Formula & Symmetry & System & measured & Method & Remark & Result \\
\hline
SnInSbTe4 & - & two-dimensional crystal & - & HSE06 & doubtful & electron affinity 4.80 eV \\
SrSeO3(011) slab & #62 & O termination above Sr, from the bulk band edges & - & r2SCAN & - & surface electron affinity 1.84 eV \\
K2PdSe2(011) slab & #71 & K termination above Se, from the bulk band edges & - & HSE06 & - & surface electron affinity 2.35 eV \\
Ag2CdSiS3Se(010) slab & #8 & 3.9 Å thin film & - & HISS+SOC & - & surface electron affinity 3.15 eV \\
La(SO4)Cl(010) slab & #14 & O (out of SO2) termination above Cl, SO (out of SO2), O, O, La, La, O, O and SO2, from the bulk band edges & - & HSE06 & - & surface electron affinity 2.95 eV \\
BaCaSn & Pnma & (001) surface, ending in Ba over Sn, from the bulk band edges & - & r2SCAN & - & surface electron affinity 1.89 eV \\
PbFCl-type NdSeF(101) slab & - & Nd termination above F, from the bulk band edges & - & r2SCAN & 4f levels left out & surface electron affinity 3.55 eV \\
ZnMo2O7(101) slab & #4 & O termination above O and Mo, from the bulk band edges & - & r2SCAN & - & surface electron affinity 5.32 eV \\
β-SeO2(110) slab & #26 & O termination above SeO, from the bulk band edges & - & r²SCAN+rVV10 & - & surface electron affinity 3.67 eV \\
cubic perovskite SrHfO3(210) slab & - & SrO termination above HfO2, from the bulk band edges & - & r2SCAN & - & surface electron affinity 0.03 eV \\
Fr2Se(110) slab & #225 & 6.0 Å thin film & - & r2SCAN & - & surface electron affinity 1.25 eV \\
ordered W0.5Mo0.5O3 & - & two-dimensional crystal & - & SCAN & doubtful & electron affinity 7.55 eV \\
Sr2HgAsSb & Cmc21 & (010) surface, 16.7 Å film & - & HSE06 & - & surface electron affinity 2.18 eV \\
LiBa2Fe2N3(110) slab & #15 & N termination above Fe, from the bulk band edges & - & r2SCAN & - & surface electron affinity 1.38 eV \\
half-Heusler YPtSb(100) slab & - & half a plane of Pt termination above YSb, from the bulk band edges & - & r2SCAN & - & surface electron affinity 3.43 eV \\
Na5WO4N(110) slab & #36 & NaO termination above NaO and NaWO, from the bulk band edges & - & r2SCAN & - & surface electron affinity 0.94 eV \\
Y2Au5F21(010) slab & #13 & 2 F termination above 2 F, Au, 2 F, Au2F4 and 2 F, from the bulk band edges & - & r2SCAN & - & surface electron affinity 7.94 eV \\
CrF5(010) slab & #57 & half a plane of F termination above F, from the bulk band edges & - & HSE06 & - & surface electron affinity 7.97 eV \\
CaCoN(001) slab & #131 & half a plane of Ca termination above CoN, from the bulk band edges & - & HSE06 & The ionisation energy lies outside the usual range, so it may be wrong & surface electron affinity 0.28 eV \\
orthorhombic RuTe2(110) slab & - & Te termination above Te and 2 Ru, from the bulk band edges & - & r2SCAN & - & surface electron affinity 4.43 eV \\
Sc5SbSe5 & - & (100) thin film, thickness: approx. 12 Å, indexing: ordered cell, substitution: Bi for outermost Sc & - & vdW-DF2 & - & electron affinity 4.13 eV \\
La2SiO4Se(001) slab & #57 & half a plane of LaSe termination above O, from the bulk band edges & - & r2SCAN & - & surface electron affinity 1.50 eV \\
K2VBr6 & C2/m & (110) surface, 11.7 Å film & - & r²SCAN+D3(BJ)-ATM & - & surface electron affinity 5.69 eV \\
cubic perovskite SrGeO3(100) slab & - & half a plane of SrO termination above GeO2, from the bulk band edges & - & r2SCAN & - & surface electron affinity 4.25 eV \\
infinite-layer CaCuO2(100) slab & - & CuO termination above CaO, from the bulk band edges & - & HSE06 & - & surface electron affinity 3.57 eV \\
K2Cu(CO3)2(100) slab & #43 & O termination above KCO, O and Cu, from the bulk band edges & - & HSE06 & - & surface electron affinity 2.79 eV \\
Mn2VSbO6(10-1) slab & #14 & half a plane of O termination above half a plane of O and O, from the bulk band edges & - & r²SCAN+U & - & surface electron affinity 4.55 eV \\
AuGeP(110) slab & #5 & P termination above Au, from the bulk band edges & - & HSE06 & - & surface electron affinity 4.86 eV \\
Rb2PdBr4Cl2 & I4/mmm & (101) surface, 11.8 Å film & - & sX-LDA & - & surface electron affinity 5.63 eV \\
CsCl-type CsI(100) slab & - & half a plane of Cs termination above I, from the bulk band edges & CsI (Pm-3m): surface electron affinity 0.1 eV & r²SCAN+rVV10 & - & surface electron affinity -0.81 eV \\
MgCdZn2Te4 & I-42m & (001) surface, ending in half a plane of Zn over 2 Te, from the bulk band edges & - & HSE06 & - & surface electron affinity 3.45 eV \\
C16H26Cu2N4O12(001) slab & #2 & H (out of H2O) termination above CN and CH3, from the bulk band edges & - & r²SCAN+rVV10 & - & surface electron affinity 4.29 eV \\